First-principles data

cesium rubidium titanium sulfide (CsRbTiS<sub>3</sub>) (C2/m) by r2SCAN+rVV10 shifted to the HSE06 gap -> calculated excess of the optical onset over the energy gap 0.12 eV, direct absorption onset at α = 10 μm⁻¹ 3.61 eV, direct-transition absorption coefficient α(589 nm) 0.00 per μm, ideal solar cell efficiency η (thickness L = 0.5 μm, direct absorption) 9.0 %
potassium thallium cadmium selenide (KTlCdSe<sub>2</sub>) (C2/m) by r2SCAN+rVV10 shifted to the HSE06 gap -> calculated excess of the optical onset over the energy gap 0.36 eV, direct absorption onset at α = 10 μm⁻¹ 2.94 eV, direct-transition absorption coefficient α(589 nm) 0.00 per μm, ideal solar cell efficiency η (thickness L = 0.5 μm, direct absorption) 13.7 %
potassium cobalt rhodium selenide (K<sub>3</sub>CoRh<sub>2</sub>Se<sub>6</sub>) (C2/m) by r2SCAN shifted to the HSE06 gap -> calculated excess of the optical onset over the energy gap 0.23 eV, direct absorption onset at α = 10 μm⁻¹ 2.21 eV, ideal solar cell efficiency η (thickness L = 0.5 μm, direct absorption) 19.9 %
C<sub>28</sub>H<sub>26</sub>N<sub>4</sub>O<sub>4</sub> (P-1) by r2SCAN+rVV10 shifted to the HSE06 gap -> calculated excess of the optical onset over the energy gap 0.01 eV, direct absorption onset at α = 10 μm⁻¹ 3.32 eV, direct-transition absorption coefficient α(589 nm) 0.00 per μm, ideal solar cell efficiency η (thickness L = 0.5 μm, direct absorption) 2.2 %
barium calcium osmium oxide (Ba<sub>2</sub>CaOs<sub>3</sub>O<sub>12</sub>) (C2) by r2SCAN shifted to the HSE06 gap -> calculated excess of the optical onset over the energy gap 0.08 eV, direct absorption onset at α = 10 μm⁻¹ 1.53 eV, direct-transition absorption coefficient α(589 nm) 25 per μm, ideal solar cell efficiency η (thickness L = 0.5 μm, direct absorption) 29.4 %
radium magnesium bismuth hydride (RaMgBiH) (P3m1) by r2SCAN+rVV10 shifted to the HSE06 gap -> calculated excess of the optical onset over the energy gap 0.17 eV, direct absorption onset at α = 10 μm⁻¹ 2.37 eV, direct-transition absorption coefficient α(589 nm) 0.00 per μm, ideal solar cell efficiency η (thickness L = 0.5 μm, direct absorption) 17.2 %
TiS<sub>2</sub> (titanium disulfide) (I4/m) by r2SCAN shifted to the HSE06 gap -> calculated excess of the optical onset over the energy gap 0.15 eV, direct absorption onset at α = 10 μm⁻¹ 1.49 eV, direct-transition absorption coefficient α(589 nm) 36 per μm, ideal solar cell efficiency η (thickness L = 0.5 μm, direct absorption) 27.7 %
barium tantalum nitride (BaTaN<sub>2</sub>) (Cmce) by r2SCAN shifted to the HSE06 gap -> calculated excess of the optical onset over the energy gap 0.17 eV, direct absorption onset at α = 10 μm⁻¹ 0.75 eV, ideal solar cell efficiency η (thickness L = 0.5 μm, direct absorption) 9.3 %
SrLaCuTeSe<sub>2</sub> (Cmcm) by r2SCAN+rVV10 shifted to the HSE06 gap -> calculated excess of the optical onset over the energy gap 0.63 eV, direct absorption onset at α = 10 μm⁻¹ 3.27 eV, direct-transition absorption coefficient α(589 nm) 0.10 per μm, ideal solar cell efficiency η (thickness L = 0.5 μm, direct absorption) 11.9 %
Sm6TcO12 (R-3) by r2SCAN shifted to the HSE06 gap (remark: 4f levels left out) -> calculated excess of the optical onset over the energy gap 0.07 eV, direct absorption onset at α = 10 μm⁻¹ 3.13 eV, direct-transition absorption coefficient α(589 nm) 0.00 per μm, ideal solar cell efficiency η (thickness L = 0.5 μm, direct absorption) 13.6 %
bismuth protactinium molybdenum oxide (BiPaMoO<sub>6</sub>) (P-31c) by r2SCAN shifted to the HSE06 gap -> calculated excess of the optical onset over the energy gap 0.03 eV, direct absorption onset at α = 10 μm⁻¹ 1.61 eV, direct-transition absorption coefficient α(589 nm) 0.00 per μm, ideal solar cell efficiency η (thickness L = 0.5 μm, direct absorption) 20.7 %
In<sub>2</sub>SiTe (I-42d) by r2SCAN+rVV10 shifted to the HSE06 gap -> calculated excess of the optical onset over the energy gap 0.09 eV, direct absorption onset at α = 10 μm⁻¹ 2.09 eV, direct-transition absorption coefficient α(589 nm) 11 per μm, ideal solar cell efficiency η (thickness L = 0.5 μm, direct absorption) 29.6 %
manganese aluminum telluride (MnAl<sub>2</sub>Te<sub>4</sub>) (I-42m) by r2SCAN+rVV10 shifted to the HSE06 gap -> calculated excess of the optical onset over the energy gap 0.40 eV, direct absorption onset at α = 10 μm⁻¹ 2.89 eV, direct-transition absorption coefficient α(589 nm) 0.00 per μm, ideal solar cell efficiency η (thickness L = 0.5 μm, direct absorption) 13.1 %
CuN<sub>3</sub> (copper(I) azide) (I4<sub>1</sub>/amd) by r2SCAN+rVV10 shifted to the HSE06 gap -> calculated excess of the optical onset over the energy gap 0.04 eV, direct absorption onset at α = 10 μm⁻¹ 2.69 eV, direct-transition absorption coefficient α(589 nm) 1.3 per μm, ideal solar cell efficiency η (thickness L = 0.5 μm, direct absorption) 19.7 %
freieslebenite (AgPbSbS<sub>3</sub>) by r2SCAN shifted to the HSE06 gap -> calculated excess of the optical onset over the energy gap 0.27 eV, direct absorption onset at α = 10 μm⁻¹ 2.45 eV, direct-transition absorption coefficient α(589 nm) 0.61 per μm, ideal solar cell efficiency η (thickness L = 0.5 μm, direct absorption) 18.3 %
Na5V2N5 (C2/m) by r2SCAN shifted to the HSE06 gap -> calculated excess of the optical onset over the energy gap 0.35 eV, direct absorption onset at α = 10 μm⁻¹ 2.97 eV, direct-transition absorption coefficient α(589 nm) 0.00 per μm, ideal solar cell efficiency η (thickness L = 0.5 μm, direct absorption) 5.0 %
AsHSe<sub>2</sub> (P-1) by r2SCAN+rVV10 shifted to the HSE06 gap -> calculated excess of the optical onset over the energy gap 0.13 eV, direct absorption onset at α = 10 μm⁻¹ 0.84 eV, direct-transition absorption coefficient α(589 nm) 27 per μm, ideal solar cell efficiency η (thickness L = 0.5 μm, direct absorption) 7.8 %
lanthanum copper scandium sulfide (La<sub>2</sub>CuScS<sub>5</sub>) (Pnma) by r2SCAN shifted to the HSE06 gap -> calculated excess of the optical onset over the energy gap 0.80 eV, direct absorption onset at α = 10 μm⁻¹ 3.05 eV, direct-transition absorption coefficient α(589 nm) 0.86 per μm, ideal solar cell efficiency η (thickness L = 0.5 μm, direct absorption) 16.6 %
platinum ruthenium oxide (PtRuO<sub>4</sub>) (I4<sub>1</sub>md) by r2SCAN shifted to the HSE06 gap -> calculated excess of the optical onset over the energy gap 0.47 eV, direct absorption onset at α = 10 μm⁻¹ 2.08 eV, direct-transition absorption coefficient α(589 nm) 11 per μm, ideal solar cell efficiency η (thickness L = 0.5 μm, direct absorption) 17.1 %
TlLaTeSe (R3m) by r2SCAN+rVV10 shifted to the HSE06 gap -> calculated excess of the optical onset over the energy gap 0.99 eV, direct absorption onset at α = 10 μm⁻¹ 3.15 eV, direct-transition absorption coefficient α(589 nm) 0.00 per μm, ideal solar cell efficiency η (thickness L = 0.5 μm, direct absorption) 5.6 %
indium gallium protactinium bromide (InGa<sub>2</sub>PaBr<sub>8</sub>) (P2/m) by r2SCAN+rVV10 shifted to the HSE06 gap -> calculated excess of the optical onset over the energy gap 0.22 eV, direct absorption onset at α = 10 μm⁻¹ 2.12 eV, direct-transition absorption coefficient α(589 nm) 8.3 per μm, ideal solar cell efficiency η (thickness L = 0.5 μm, direct absorption) 21.7 %
Cs2KSn2Br7 (I4/mmm) by r2SCAN+rVV10 shifted to the HSE06 gap -> calculated excess of the optical onset over the energy gap 0.00 eV, direct absorption onset at α = 10 μm⁻¹ 2.05 eV, direct-transition absorption coefficient α(589 nm) 11 per μm, ideal solar cell efficiency η (thickness L = 0.5 μm, direct absorption) 33.4 %